Calculated properties

We ran r²SCAN+rVV10 on La2Sc2CBi2 (I4/mmm) and found that its La 5d contribution to N(E$_{F}$) in states per eV per La atom is 1.12, its La 4f contribution to N(E$_{F}$) in states per eV per La atom is 0.091, its Sc 3d contribution to N(E$_{F}$) in states per eV per Sc atom is 0.70, its C 2p contribution to N(E$_{F}$) in states per eV per C atom is 0.077, its Bi 6s contribution to N(E$_{F}$) in states per eV per Bi atom is 0.005 and its Bi 6p contribution to N(E$_{F}$) in states per eV per Bi atom is 0.079.